{"formula": "CaMgP2O7", "sg": "P-1", "case": "at 300 K", "xc": "r2SCAN", "cubic-to-harmonic force ratio in percent at classical thermal displacements": 12, "four-phonon share of heat-carrying phonon scattering in per cent": 15, "Wigner coherence term as a percentage of total κ_L": 25}